First-principles data

r²SCAN+rVV10 predicts that GaSe(0001) [P6_3/mmc] on an AlGaN2(110) [Pmc2_1] [wurtzite (10-10)] substrate has a work of separation of 0.38 J/m², a shortest distance across of 3.27 Å and an interface dipole of -0.31 eV.

r²SCAN+rVV10 predicts that NbAs(101) [I4_1md] on a ZnTe(110) [F-43m] substrate (remark: this method failed a lab check: work of separation) has a work of separation of 1.28 J/m².

r²SCAN+rVV10 predicts that Sb2Se3(100) [Pnma] on a ZnIn2Se4(100) [I-4] substrate has a work of separation of 0.13 J/m², a shortest distance across of 3.47 Å and an interface dipole of -0.04 eV.

r²SCAN+rVV10 predicts that LaNi2(100) [Fd-3m] on a Ni2Ge(100) [Pnma] substrate has a work of separation of 2.99 J/m², a shortest distance across of 2.28 Å and a contact potential of -1.38 eV.